Calculated properties

Ga4SbAs3 (P63mc) | HSE06 | volume of the conventional unit cell: 388.6 Å³ | number of formula units Z: 2
YPdGa2 (Cmcm) | r²SCAN | volume of the conventional unit cell (16 atoms): 293.3 Å³
InGa5P3Bi3 (P3m1) | PBEsol | volume of the conventional unit cell (Z = 1): 315.7 Å³ | volume per atom: 26.31 Å³
Ti3Si5C8 (P3m1) | PET-MAD-S 1.6 (machine-learned potential) | volume of the conventional unit cell (16 atoms): 181.9 Å³ | volume per atom: 11.37 Å³
AgGaSn2Bi4 (I-42m) | r2SCAN+rVV10 | volume of the conventional unit cell: 566.1 Å³ | number of atoms in the cell: 16
CdHg3Zn4Te8 (P3m1) | r2SCAN+rVV10 | volume of the conventional unit cell: 501.2 Å³ | number of formula units Z: 1
AgBC4N4 (silver tetracyanoborate) (P-43m) | ωB97X | volume of the conventional unit cell: 194.9 Å³ | number of formula units Z: 1 | volume per atom: 19.49 Å³
Y2RuNi (Fm-3m) | PBEsol | volume of the conventional unit cell (16 atoms): 300.2 Å³
TiO2 (P3221) | r²SCAN | volume of the conventional unit cell (9 atoms): 177.1 Å³
Pt3Se4Te2 (P3m1) | LDA | volume of the conventional unit cell (9 atoms): 184.7 Å³
CoNi2P (P4/nmm) | r2SCAN+rVV10 | volume of the conventional unit cell (8 atoms): 87.84 Å³
PtTe2 (Pnnm) | r2SCAN+SOC | volume of the conventional unit cell: 156.9 Å³ | number of formula units Z: 2